Calculated properties

formula; space group; system; theory; μe along the field (Monte Carlo) [cm²/(V s)]
BeZnS2; Pmm2, No. 25; bands: hse06, direction: fastest, kelvin: 300, field: 100, length: 50; ensemble Monte Carlo (on r2SCAN's valleys corrected by HSE06); 250